Computed values

1. Ba2CrO4 (space group P21/c), (001) surface, ending in Ba over O, pattern: 2 of 2 that end so, from the bulk band edges: HSE06 surface electron affinity 0.0 eV
2. MgHf2Zr (space group P4/mmm): r²SCAN Fermi-level density of states 0.97 per eV per atom
3. Y4HfPt5 (space group P4/mmm): MACE-MPA-0 (machine-learned potential) (remark: without LO-TO splitting) ω_max(Γ) 164 cm⁻¹
4. Hf4AuGaC2 (space group P-6m2): r²SCAN ε″ (interband, 3 eV) 12, ε″ (interband, 5 eV) 8.1
5. Y15NiSe16S16 (space group P1): r²SCAN (remark: the magnetic order is undecided) magnetic moment per atom 0.0 μB/atom
6. Mg8Sn3Ge (space group Pm-3m): r²SCAN shifted to the HSE06 gap α_direct at λ = 589 nm 7.6 per μm, ideal PCE at 0.5 μm absorber thickness (direct transitions only) 4.5 %
7. Mg1.25Ni0.75V2O7 (space group P2_1/c), chemically disordered alloy: r²SCAN+U E_form -2.4 eV per atom
8. Ga2Se2Te (space group I41md): r²SCAN softest optical mode frequency at q = 0 (negative if unstable) 45.03 cm⁻¹, lattice thermal conductivity (κ_xx + κ_yy + κ_zz)/3 at 300 K 3.047 W/m-K, in-plane (⊥ c) lattice thermal conductivity at 300 K 3.109 W/m-K, lattice thermal conductivity parallel to c (300 K) 2.923 W/m-K, isotopically pure lattice thermal conductivity κ_pure at 300 K, averaged over x, y and z 3.092 W/m-K
9. C9H9N3O2 (space group P-1): r²SCAN+rVV10 energy above the ground-state hull 352 meV/atom, E_coh 4.87 eV per atom, volumetric mass density 1.56 g/cc
10. K2Mg2AsP (space group P4mm), O_P: r²SCAN+rVV10 with HSE06 band edges (+1/0) defect level above the top of the valence band 1.67 eV, (+1/0) defect level below the bottom of the conduction band 0.60 eV
11. CaZn2N2 (space group P-3m1), (01-11) facet, outermost layer N, subsurface CaZn2, from the bulk band edges: r²SCAN surface ionization potential (IP) 3.1 eV
12. BaFe2S3 (space group Pm): r²SCAN and PBEsol+U 46 component of the elastic stiffness tensor in Voigt notation 0.7 GPa
13. Sc8GaSn2 (space group C2/m): r²SCAN magnetic moment per atom 0.2 μB/atom
14. Ba2MgMo4O10(SeO3)4 (space group P1): r²SCAN+U minimum Se–O interatomic distance 1.69 Å, minimum Mo–O interatomic distance 1.70 Å, minimum Mg–O interatomic distance 1.90 Å, minimum Ba–O interatomic distance 2.63 Å
15. MgHg2Se3 (space group Cmc2_1), (010) facet: r²SCAN+rVV10 surface energy 0.3 J/m2
16. rhombohedral bismuth telluride, F_Te, Wyckoff site 3a, x = 0, y = 0, z = 0: DD-RSH-CAM (remark: further charges may be stable) (+1/-1) defect level above the top of the valence band 0.65 eV, (+1/-1) defect level below the bottom of the conduction band 0.07 eV
17. Li4Al2GaBSe8 (space group C2): HSE06 volumetric mass density 3.785 g/cc, mean nearest-neighbor separation 2.321 Å, length of lattice vector a 8.239 Å, length of lattice vector b 10.23 Å, lattice constant c 8.263 Å, cell angle beta (conventional cell) 90.05 deg
18. CoRh2Pd (space group R3m): r²SCAN minimum Co–Rh interatomic distance 2.54 Å, Pd–Pd nearest-neighbor distance 2.68 Å
19. La2FeAlO6 (space group C2/m), +3% biaxial strain in the (001) plane, other dimensions held: optB88-vdW maximum site-projected spin moment 3.931 Bohr magnetons
20. BaZnAlSi2 (space group I-4m2): r²SCAN Fermi-level density of states 0.39 per eV per atom
21. KMnP (space group P6_3/mmc): r²SCAN calculated band-gap energy 0.8 eV
22. Sc6RuP2 (space group P-62m): r²SCAN plasma frequency ω_p 1.88 eV, root mean square (RMS) electron velocity on the Fermi surface 1.89 ×10⁵ m/s, ρλ 29.4 ×10⁻¹⁶ Ω m², minimum plasma frequency 1.64 eV, largest principal value of ω_p 2.28 eV, ρλ product along the best axis 21.6 ×10⁻¹⁶ Ω m²
23. BaCuAlGe2 (space group I-4m2): r²SCAN worst-axis resistivity scaling figure of merit ρ_0 × λ 44.2 ×10⁻¹⁶ Ω m²
24. CsPb2NpCl8 (space group P-1): r²SCAN+U magnetic moment per atom 0.3 μB/atom